We ran r²SCAN on TaNb2Pd in P4mm and found that its interband ε2 (3 eV) is 14 and its interband ε2 (5 eV) is 15. When In2RuLa5 in Pbam is calculated with r²SCAN, the interband ε2 (3 eV) is 12 and the interband ε2 (5 eV) is 5.9. When V6GeP in Pm-3 is calculated with r²SCAN, the interband ε2 (3 eV) is 22 and the interband ε2 (5 eV) is 8.4. When Y6SnP2S3 in C2/m is calculated with r²SCAN, the interband ε2 (0.5 eV) is 23, the interband ε2 (0.75 eV) is 11, the interband ε2 (1 eV) is 6.2, the interband ε2 (1.25 eV) is 5.0, the interband ε2 (1.5 eV) is 5.9 and the interband ε2 (2 eV) is 6.6. We ran r²SCAN on PtTa4Si in P4/mcc and found that its interband ε2 (3 eV) is 19 and its interband ε2 (5 eV) is 11. When Pd4La2CaSb3 in P-4m2 is calculated with r²SCAN, the interband ε2 (3 eV) is 10 and the interband ε2 (5 eV) is 7.2. When Bi4HfScCa2 in P2/m is calculated with r2SCAN+rVV10, the interband ε2 (3 eV) is 10 and the interband ε2 (5 eV) is 8.3. When La2Ni3RuSn4 in P-4m2 is calculated with r²SCAN, the interband ε2 (3 eV) is 10 and the interband ε2 (5 eV) is 8.2. When Ti3BBi in Cmcm is calculated with r²SCAN, the interband ε2 (3 eV) is 14 and the interband ε2 (5 eV) is 11. We ran r2SCAN+U on RhFe2O6 in P42/mnm and found that its interband ε2 (3 eV) is 6.1 and its interband ε2 (5 eV) is 5.8. When Zn8Cu3Sc3 in Immm is calculated with r²SCAN, the interband ε2 (3 eV) is 8.5 and the interband ε2 (5 eV) is 8.4. When Cu3Y3Si in C2/m is calculated with r²SCAN, the interband ε2 (0.5 eV) is 71, the interband ε2 (0.75 eV) is 44, the interband ε2 (1 eV) is 33, the interband ε2 (1.25 eV) is 28, the interband ε2 (1.5 eV) is 22 and the interband ε2 (2 eV) is 14.